At the r2SCAN meta-GGA level, triclinic Chevrel phase EuMo6S8 shows a mean Bader basin volume (Eu) of 19.5 Å³, a mean Bader basin volume (Mo) of 13.3 Å³ and a mean Bader basin volume (S) of 23.0 Å³.
According to r2SCAN+rVV10, the cubic CdS(110)/Rb2O(111) interface has a work of separation of 0.32 J/m², a shortest distance across of 3.32 Å and an interface dipole of 2.63 eV.
At the r2SCAN with HSE06 band edges level, V_O in calcite-type ScBO3 shows a zero phonon line (hole capture at charge +1) of 3.59 eV, a relaxation energy (hole capture at charge +1) of 2.26 eV, a mean phonon energy (hole capture at charge +1) of 78 meV, a lower bound on the Huang Rhys factor (hole capture at charge +1) of 28.9, a classical barrier to nonradiative capture (hole capture at charge +1) of 0.19 eV and an emission peak if radiative (hole capture at charge +1) of 1.33 eV.
At the r2SCAN meta-GGA level, Sr2La3PaN6 (space group #12) shows an electrons per atom (filled shells, La 5d) of 1.6, a band centre from the valence band top (filled shells, La 5d) of -1.69 eV, an electrons per atom (filled shells, La 4f) of 0.2, a band centre from the valence band top (filled shells, La 4f) of -1.11 eV, an electrons per atom (filled shells, Pa 6d) of 2.2 and a band centre from the valence band top (filled shells, Pa 6d) of -2.07 eV.